| compound | space group | method | result |
|---|---|---|---|
| Na2CoTiF8 | No. 65 | r2SCAN+U shifted to the HSE06 gap | refractive index for 589 nm light polarised parallel to the a-axis 1.54; b-axis refractive index at 589 nm 1.48; n (E ∥ c, λ = 589 nm) 1.55 |
| potassium selenate tellurate | No. 15 | r2SCAN shifted to the HSE06 gap | b-axis refractive index at 589 nm 1.59; 589 nm index of refraction with vibration direction nearly normal to (001) 1.60; real part of the refractive index at 589 nm with the electric field 5° off the a axis 1.61 |
| Sr2NiSbO6 | No. 87 | r2SCAN+U shifted to the HSE06 gap | ordinary-ray index of refraction at a wavelength of 589 nm 4.03; n (E ∥ c, λ = 589 nm) 3.41 |
| CaTi2O5 | No. 55 | r2SCAN shifted to the HSE06 gap | refractive index for 589 nm light polarised parallel to the a-axis 2.09; b-axis refractive index at 589 nm 2.28; n (E ∥ c, λ = 589 nm) 2.18 |
| K3AlBi2 | No. 72 | r2SCAN+rVV10 shifted to the HSE06 gap | refractive index for 589 nm light polarised parallel to the a-axis 3.31; b-axis refractive index at 589 nm 2.91; n (E ∥ c, λ = 589 nm) 3.57 |
| BaMgCdBr6 | No. 163 | r2SCAN+rVV10 shifted to the HSE06 gap | ordinary-ray index of refraction at a wavelength of 589 nm 1.88; n (E ∥ c, λ = 589 nm) 1.86 |
| PaVO4F | No. 12 | r2SCAN shifted to the HSE06 gap | real part of the refractive index at 589 nm with the electric field 50° off the a axis 2.24; RI at 589 nm (33° from the c axis) 2.30; b-axis refractive index at 589 nm 2.37 |
| TlAgBaCl6 | P312 | r2SCAN+rVV10 shifted to the HSE06 gap | ordinary-ray index of refraction at a wavelength of 589 nm 1.90; n (E ∥ c, λ = 589 nm) 1.87 |
| Cs2LiMnCl6 | No. 12 | r2SCAN+U+rVV10 shifted to the HSE06 gap | real part of the refractive index at 589 nm with the electric field 11° off the a axis 1.48; b-axis refractive index at 589 nm 1.77; RI at 589 nm (12° from the c axis) 1.90 |
| Ba2Cd2P3 | No. 12 | r2SCAN+rVV10 shifted to the HSE06 gap | b-axis refractive index at 589 nm 3.44; real part of the refractive index at 589 nm with the electric field 6° off the a axis 3.62; 589 nm index of refraction with vibration direction nearly normal to (001) 3.93 |
| Ra2TcF8 | No. 12 | r2SCAN shifted to the HSE06 gap | b-axis refractive index at 589 nm 1.52; 589 nm index of refraction with vibration direction nearly normal to (001) 1.54; real part of the refractive index at 589 nm with the electric field 8° off the a axis 1.55 |
| Cs2NaLuBi2 | Ibam | r2SCAN shifted to the HSE06 gap with spin–orbit coupling | refractive index for 589 nm light polarised parallel to the a-axis 3.45; b-axis refractive index at 589 nm 3.47; n (E ∥ c, λ = 589 nm) 3.93 |
| KTlOsCl6 | C2 | r2SCAN+rVV10 shifted to the HSE06 gap | RI at 589 nm (21° from the c axis) 1.88; real part of the refractive index at 589 nm with the electric field 49° off the a axis 2.07; b-axis refractive index at 589 nm 2.20 |
| BiTiWO6 | No. 5 | r2SCAN+U shifted to the HSE06 gap | real part of the refractive index at 589 nm with the electric field 18° off the a axis 2.37; b-axis refractive index at 589 nm 2.47; RI at 589 nm (19° from the c axis) 2.50 |
| K2SbF5 | Cmcm | r2SCAN shifted to the HSE06 gap | refractive index for 589 nm light polarised parallel to the a-axis 1.59; b-axis refractive index at 589 nm 1.52; n (E ∥ c, λ = 589 nm) 1.59 |
| Ba3PbBr4F4 | No. 99 | r2SCAN+rVV10 shifted to the HSE06 gap | ordinary-ray index of refraction at a wavelength of 589 nm 1.93; n (E ∥ c, λ = 589 nm) 1.90 |